Calculated properties

formula; space group; method; result
aluminum tungsten oxide AlWO4; C2/m, No. 12; r²SCAN+U; "energy gain from the polar distortion 0.0 meV/atom; polarization switching barrier 0.0 meV/atom"
MoO3·H2O; P1, No. 1; r²SCAN+D4; energy gain from the polar distortion 28.8 meV/atom